Calculated properties

CuNiSb2 [Pmma, orthorhombic] / r2SCAN meta-GGA / unit cell volume: 146.0 Å³ / number of atoms in the cell: 8 / volume per atom: 18.25 Å³
fluorite-type nickel disilicide / GGA-PBE / unit cell volume (Z = 4): 161.7 Å³ / volume per atom: 13.47 Å³
Rh2RuSc4 [R-3m, rhombohedral] / r2SCAN meta-GGA / unit cell volume (hexagonal axes): 389.6 Å³ / number of formula units Z: 3
La5Si3 [P6_3/mcm, hexagonal] / r2SCAN meta-GGA / unit cell volume (Z = 2): 482.9 Å³
PbSnTi2O6 [P4/mmm] / GGA-PBE / unit cell volume: 124.0 Å³ / number of atoms in the cell: 10
LuTaO4 (lutetium orthotantalate) [P2/c, monoclinic] / BLYP / unit cell volume: 157.4 Å³ / number of atoms in the cell: 12 / volume per atom: 13.12 Å³
Ni4V3Ta [Pmm2, orthorhombic] / PET-OMat-S (machine-learned potential) / unit cell volume: 101.5 Å³ / number of atoms in the cell: 8 / volume per atom: 12.69 Å³
ScInO3 [R-3] / MACE-MPA-0 (machine-learned potential) / unit cell volume (hexagonal axes, Z = 6): 405.6 Å³
Bi2PdLi2 [P2_1/c, monoclinic] / r2SCAN meta-GGA / unit cell volume: 236.3 Å³ / number of atoms in the cell: 10
TiYN2 [C2/m, monoclinic] / HSE06 hybrid DFT / unit cell volume: 92.30 Å³ / number of formula units Z: 2 / volume per atom: 11.54 Å³
Ga4As3Sb [Cm, monoclinic] / GGA-PBEsol / unit cell volume: 385.7 Å³ / number of formula units Z: 2
Sn3VS7Te [P3m1] / r2SCAN+D3(BJ) / unit cell volume: 275.2 Å³ / number of atoms in the cell: 12 / volume per atom: 22.94 Å³
SnAu3Ca2 [Pmm2, orthorhombic] / r2SCAN meta-GGA / unit cell volume (Z = 1): 139.7 Å³
Y3Ni11Ge4 [P63/mmc] / r2SCAN meta-GGA / unit cell volume: 502.9 Å³ / number of formula units Z: 2
Al3ZnZr3Ge2 [P-62m, hexagonal] / r2SCAN meta-GGA / unit cell volume: 156.0 Å³ / number of atoms in the cell: 9
PdNiCa [Imma, orthorhombic] / r2SCAN meta-GGA / unit cell volume: 202.7 Å³ / number of formula units Z: 4
Pd3Au3Sn2 [R3m] / PET-OMat-S (machine-learned potential) / unit cell volume (hexagonal axes): 433.5 Å³ / number of formula units Z: 3 / volume per atom: 18.06 Å³
B5AlN5P [P3m1, trigonal] / DFT-LDA / unit cell volume: 88.27 Å³ / number of atoms in the cell: 12
zinc-blende InAs [F-43m] / r2SCAN meta-GGA / unit cell volume: 228.1 Å³ / number of formula units Z: 4
SrPbZr2O6 [Pmm2] / GGA-PBE / unit cell volume (10 atoms): 148.3 Å³
GdFeO3-type lanthanum titanium trioxide / MACE-MPA-0 (machine-learned potential) / unit cell volume: 250.4 Å³ / number of atoms in the cell: 20
FeMg2Br6 [Fm-3m, cubic] / r2SCAN meta-GGA / unit cell volume: 970.8 Å³ / number of formula units Z: 4
Sn3Mn5Zr2 [I4/mmm, tetragonal] / r2SCAN meta-GGA / unit cell volume: 760.4 Å³ / number of atoms in the cell: 40 / volume per atom: 19.01 Å³
Sc3Rh2In3 [P-62m] / PET-OMAD-S (machine-learned potential) / unit cell volume (Z = 1): 153.4 Å³